DFT results

formula & space group & case & functional & remark & result & measured \\
\hline
Cu1 N2 P1 & I-42d & -0.8% [001] uniaxial strain & WC & doubtful & hole mass (harmonic mean over directions) 2.016 m_e & - \\
C1 Si1 & P3m1 & under uniaxial strain of +2% in the [1-100] direction, other dimensions fixed & GFN1-xTB (tight binding) & - & hole mass (harmonic mean over directions) 0.986 m_e; energy relative to the unstrained cell 5.535 meV/atom; uniaxial stress, positive in tension 7.747 GPa & unstrained C1 Si1 (phase not stated): hole mass 1 m_e (mean value) \\
C2 Ni1 O4 & P2$_1$/c & - & PBEsol & doubtful & hole mass (harmonic mean over directions) 1.957 m_e & - \\
C$_4$H$_5$N$_3$Se & P-1 & - & rVV10 & doubtful & hole mass (harmonic mean over directions) 3.907 m_e & - \\
CH$_6$BF$_4$N$_3$ & R3m & 2 GPa & r²SCAN+D3(BJ) & - & hole mass (harmonic mean over directions) 3.092 m_e & - \\
K1 Li1 S1 & P4/nmm & - & LDA & doubtful & hole mass (harmonic mean over directions) 1.016 m_e & - \\
Sr3SbBr3 & Pm-3m & - & r²SCAN & - & hole mass (harmonic mean over directions) 0.368 m_e & - \\
Bi1 Br6 K1 Mg1 & P312 & 3 GPa & rSCAN & doubtful & hole mass (harmonic mean over directions) 2.475 m_e & - \\
In4 P4 Se1 Zn1 & R3m & - & r²SCAN & - & hole mass (harmonic mean over directions) 0.213 m_e & - \\
MgO & Fm-3m & - & rev-vdW-DF2 & - & hole mass (harmonic mean over directions) 0.867 m_e & - \\
F1 H1 La2 Te2 & P-6m2 & - & LDA & - & hole mass (harmonic mean over directions) 0.715 m_e; shear modulus (Hill average) 46.96 GPa; Young's modulus (Hill average) 117.1 GPa; elastic constant C11 142.2 GPa; elastic constant C12 54.74 GPa & - \\
AgAuAl2O4 & P-3m1 & 2 + 2 superlattice & SCAN+rVV10 & - & hole mass (harmonic mean over directions) 0.836 m_e & - \\